Formula; Symmetry; Functional; Remark; Result
AgCuCdGeSe₃S; P1; HSE; -; "directionally averaged hole effective mass (harmonic mean) 0.290 m_0; mixing enthalpy with respect to I4̄ AgCuCdGeSe₄ and I4̄ AgCuCdGeS₄ 2.618 meV atom⁻¹"
MgPbCdO2ICl; Cm; MS-B86bl; doubtful; directionally averaged hole effective mass (harmonic mean) 2.009 m_0